Computed values

1. RbScZnBr₄Cl₂ in C2: hybrid DFT (HSE06) formation energy per atom -1.8 eV/atom
2. Hf₂ZrSnSe₈ in P2/m, arsenic dopant on a selenium site (As(Se)) (site 3 of 4), 1 in 16: optB86b-vdW (remark: doubtful: it includes the strain energy of another functional's geometry) substitutional energy 1.5 eV
3. Li₃CeZr₂S₆ in C2/m: DFT (r2SCAN) volume 19 Å³ per atom
4. KHI₂ in I4/mcm: sX-LDA theoretical direct gap Eg,dir 4.460 eV, hole conductivity effective mass (directional harmonic mean) 0.672 m₀
5. ScPd2Au in P4/mmm: DFT (r2SCAN) Drude plasma energy ħΩ_p 2.84 eV, root-mean-square Fermi velocity 5.08 ×10⁵ m/s, ρλ 38.4 ×10⁻¹⁶ Ω m², lowest plasma frequency ωp 2.80 eV, largest principal value of ωp 2.92 eV, ρ0λ along the best axis 34.3 ×10⁻¹⁶ Ω m²
6. LuPb₂ in I4/mmm, (101) surface plane, 10.9 Å film: WC theoretical band gap 0.0 eV
7. RbF₂ in I4/mmm: hybrid DFT (HSE06) electronic density of states near the Fermi level (within about 0.2 eV) 1.271 states/eV per atom, Fermi-surface average of vF 1.341 10⁵ m/s
8. B-Ta₂O₅ in C2/c, carbon dopant on a tantalum site (C(Ta)): r2SCAN with HSE06 band edges ZPL (e⁻ capture at q = 0) 3.58 eV, Franck–Condon shift for electron capture at charge 0 1.42 eV, mean phonon energy ħω for electron capture at q = 0 60 meV, lower bound on the HR factor for electron capture at charge 0 23.8, classical nonradiative multiphonon (NMP) barrier for electron capture in charge state 0 0.82 eV, emission peak energy for radiative electron capture in charge state 0 2.16 eV
9. BaRhAuBi₂ in P2₁/m: r2SCAN+rVV10 average QTAIM atomic volume of Ba 26.7 Å^3, average QTAIM atomic volume of Rh 23.4 Å^3, average QTAIM atomic volume of Au 26.1 Å^3, average QTAIM atomic volume of Bi 27.7 Å^3
10. Cr4GeAsN2 in P-6m2: DFT (r2SCAN) logarithmic volume derivative of the magnetic moment 1.09, bulk modulus 157 GPa
11. delafossite AgScO2 in R-3m: hybrid DFT (HSE06) electron complexity factor (HSE06) 1.4, effective mass m* of electrons along the axis of smallest mass from the HSE06 hybrid functional 0.30 m₀, HSE06 electron effective mass along the heaviest direction 1.30 m₀, HSE06 minimum direct CB1–CB2 splitting near the CBM 2.4 eV, assured HSE06 conduction-band complexity factor 1.4, assured HSE06 electron DOS effective mass 0.77 m₀
12. BaSrPt in P3m1: r2SCAN+rVV10 barium 5d density of states at the Fermi energy per eV per barium atom 0.41, strontium 4d density of states at the Fermi energy per eV per strontium atom 0.31, platinum 5d density of states at the Fermi energy per eV per platinum atom 0.041